r2SCAN+U gives CoAmO3 (C2/m) a magnitude of ms(Am) with SOC of 5.27 μ_B and a total spin moment (SOC included) of 5.83 μB per formula unit.
r2SCAN gives FrKF4 (C2/c) a magnitude of ms(F) with SOC of 0.47 μ_B.
r2SCAN+U gives Rb3WF7 (P4/mbm) a magnitude of ms(W) with SOC of 0.89 μ_B and a total spin moment (SOC included) of 1.94 μB per formula unit.
r2SCAN predicts that LaPuPd2As2O2 (P4mm) has a magnitude of ms(Pu) with SOC of 4.12 μ_B.
r2SCAN gives W2Fe21P6 (Fm-3m) a magnitude of ms(W) with SOC of 0.44 μ_B and a total spin moment (SOC included) of 37.55 μB per formula unit.
r2SCAN predicts that BaPdPuO6 (P-31c) has a magnitude of ms(Pu) with SOC of 1.87 μ_B.
r2SCAN gives URuGa (P-62m) a magnitude of ms(U) with SOC of 1.70 μ_B and a total spin moment (SOC included) of 1.89 μB per formula unit.
r2SCAN predicts that alpha-MnTe (P6_3/mmc) has a magnitude of ms(Mn) with SOC of 4.38 μ_B.
r2SCAN predicts that FeAu5 (C2/m) has a magnitude of ms(Fe) with SOC of 3.35 μ_B.
r2SCAN+U predicts that NiSb3(PO4)6 (R3) has a magnitude of ms(Ni) with SOC of 2.17 μ_B and a total spin moment (SOC included) of 2.99 μB per formula unit.
r2SCAN+rVV10 gives Tl2MnCrS4 (Fddd) a magnitude of ms(Mn) with SOC of 3.91 μ_B and a magnitude of ms(Cr) with SOC of 1.43 μ_B.
r2SCAN+U predicts that MnSnO4 (I-4m2) has a magnitude of ms(Mn) with SOC of 2.69 μ_B and a total spin moment (SOC included) of 3.01 μB per formula unit.
r2SCAN+rVV10 predicts that FeMoTe2 (P3m1) has a magnitude of ms(Fe) with SOC of 1.40 μ_B.
r2SCAN+rVV10 predicts that LiTl3Pu2S6 (C2/m) has a magnitude of ms(Pu) with SOC of 3.80 μ_B.
r2SCAN+U predicts that TlPb2PuBr8 (P2/m) has a magnitude of ms(Pu) with SOC of 4.64 μ_B and a total spin moment (SOC included) of 4.85 μB per formula unit.
r2SCAN predicts that TiRh2Au (P4/mmm) has a magnitude of ms(Rh) with SOC of 0.23 μ_B and a total spin moment (SOC included) of 0.40 μB per formula unit.
r2SCAN predicts that ScCoPtGa (F-43m) has a magnitude of ms(Co) with SOC of 1.59 μ_B.
r2SCAN+U+rVV10 predicts that Tl2Co3F8 (C2/m) has a magnitude of ms(Co) with SOC of 2.63 μ_B and a total spin moment (SOC included) of 9.00 μB per formula unit.
r2SCAN predicts that NiRhPt2 (P4/mmm) has a magnitude of ms(Ni) with SOC of 0.98 μ_B, a magnitude of ms(Rh) with SOC of 0.48 μ_B, a magnitude of ms(Pt) with SOC of 0.22 μ_B and a total spin moment (SOC included) of 1.80 μB per formula unit.
r2SCAN+U gives BiNiPtO6 (P4_2nm) a magnitude of ms(Ni) with SOC of 1.68 μ_B and a magnitude of ms(Pt) with SOC of 0.24 μ_B.
r2SCAN predicts that Cu3B7O13I boracite has a magnitude of ms(Cu) with SOC of 0.72 μ_B.
r2SCAN predicts that CmWN3 (Ama2) has a magnitude of the Cm spin magnetic moment with spin-orbit coupling of 6.16 μ_B.
r2SCAN+rVV10 predicts that Cs4NpBr7 (C2/m) has a magnitude of ms(Np) with SOC of 3.61 μ_B and a total spin moment (SOC included) of 3.88 μB per formula unit.
r2SCAN predicts that Zr6FeBi2 (P-62m) has a magnitude of ms(Fe) with SOC of 2.08 μ_B.
r2SCAN+rVV10 predicts that Cs2NaYbI6 (Fm-3m) has a magnitude of ms(Yb) with SOC of 0.58 μ_B and a total spin moment (SOC included) of 0.77 μB per formula unit.
r2SCAN predicts that Hf2VS4 (C2/m) has a magnitude of ms(V) with SOC of 2.05 μ_B.
r2SCAN+rVV10 gives KTl2Br4 (P2/m) a magnitude of ms(Br) with SOC of 0.13 μ_B.
r2SCAN predicts that FeHf5Te3 (Pnma) has a magnitude of ms(Fe) with SOC of 1.53 μ_B and a total spin moment (SOC included) of 1.08 μB per formula unit.
r2SCAN predicts that Na2AmAtO6 (R-3) has a magnitude of ms(Am) with SOC of 3.89 μ_B.
r2SCAN gives CsNp2F8 (C2/m) a magnitude of ms(Np) with SOC of 2.94 μ_B and a total spin moment (SOC included) of 6.74 μB per formula unit.
r2SCAN+U gives SnVF4 (C2/c) a magnitude of ms(V) with SOC of 2.25 μ_B.
r2SCAN+U gives LiBa2PuO6 (Fm-3m) a magnitude of ms(Pu) with SOC of 1.13 μ_B.